First-principles data

1. Sr3GeO [Pnma], holes: HSE06+SOC maximum power factor divided by relaxation time at 600 K 18 ×10¹⁰ W/(m K² s)